Simulation summary

tetragonal VNiRh4Ga2 in P4/mmm, #123
functional: PBEsol
magnetic moment: 0.00 μB per formula unit

monoclinic Li4CoFe3O8 in C2/m, #12
functional: r2SCAN+U
net magnetic moment per f.u.: 19.00 Bohr magnetons